First-principles data

Crystal; Symmetry; System; Functional; Remark; Result
cubic Na (110) grown on rhombohedral GeTe (11-20); -; -; r2SCAN+rVV10; -; "shortest distance across the interface 3.03 Å; dipole-induced potential shift at the interface -1.45 eV"
KNaOsBr6; P-31c; -; r2SCAN+rVV10 shifted to the HSE06 gap; -; "ordinary refractive index at 589 nm 1.90; n (E ∥ c, λ = 589 nm) 1.99"
Sc3Ag3Ge2Si; P-62m; -; DFT-r2SCAN; -; bulk elastic modulus 105 GPa
CaMn2Bi2; P-3m1; -; DFT-PBEsol; "not the ground state; doubtful"; "magnetocrystalline anisotropy energy (MAE, easy axis positive) -0.889 meV/atom; magnetocrystalline anisotropy energy density (positive for an easy axis) -5.386 MJ/m³"
cubic Nb (110) grown on tetragonal SrTiN2 (001); -; -; r2SCAN+rVV10; this method failed a lab check: work of separation; work of separation per unit area 1.66 J/m2
CuAl11; C2/m; -; EAM (force field); -; min. optical phonon freq. at Γ (imag. as negative) 74.48 cm^-1
Ti4CO5; C2/m; (001) surface, ending in half a plane of O over O and Ti; r2SCAN+U; -; mean tensile surface stress (τ11 + τ22)/2 -0.9 N/m
Ba8AgAu5; I-4; -; DFT-r2SCAN; metallic, and in good metals electrons carry most of the heat; "ratio of bulk to shear moduli (K/G) 3.87; longitudinal wave speed cL 2.12 km s⁻¹; shear wave velocity 0.93 km s⁻¹; mean sound velocity vm 1.05 km s⁻¹; ΘD 94 K; lower limit of lattice thermal conductivity 0.20 W/m·K"
Ag3As; I4/mmm; -; DFT-r2SCAN; -; "R(450 nm) 58 %; R(550 nm) 54 %; R(633 nm) 53 %; R(650 nm) 54 %"
cubic Fe (110) grown on cubic FeCo (110); -; -; r2SCAN+rVV10; -; "work of separation per unit area 6.00 J/m2; shortest distance across the interface 2.45 Å; work function of Fe minus that of FeCo 0.0506 eV"
MgPo; R-3m; start: r²SCAN, carriers: electrons; G₀W₀@r2SCAN, with spin-orbit coupling where it matters, averaged at 300 K, over all directions; -; ⟨me*⟩ (G₀W₀) 0.05 mₑ
Ti6SeO5; P-62m; (10-10)-plane biaxial strain: -2%; r2SCAN+rVV10; -; mean atomic volume 10.5 A^3/atom